Computed values

formula & space group & case & theory & remark & thermopower at 900 K for a doping level of 1e+18 cm⁻³ [μV K⁻¹] & thermopower at 900 K for a doping level of 1e+19 cm⁻³ [μV K⁻¹] \\
\hline
tetragonal MgHg$_2$CdSe$_4$ & I$\bar{4}$2m & conduction electrons & r²SCAN + spin-orbit coupling & The undoped crystal's own electrons and holes change the coefficient by 10 μV/K or more up to 10¹⁸ per cm³ at 900 K, and the second set's often at heavier doping and lower temperature too. Those values hang on the gap, and on giving electrons and holes the same relaxation time. r2SCAN usually makes a gap too narrow. HSE06 gives these bands a gap of 1.03 eV & -286 & -159 \\